Sc3TeCl7 [P3m1] / r2SCAN + spin-orbit coupling / VB spin splitting 0.00 meV / conduction-band spin splitting Δc 0.00 meV
black P2Zn / r2SCAN + spin-orbit coupling / VB spin splitting 0.00 meV / spin-splitting parameter α of the valence band 0.00 eV Å / conduction-band spin splitting Δc 0.00 meV / conduction band spin splitting parameter αc 0.00 eV Å